r2SCAN meta-GGA run on Ba3Ge4 (Immm, No. 71), at 3 GPa finished: longest Ge–X distance (X = first-shell neighbor) = 2.531 Å, ΔV/V_0 = -6.597 %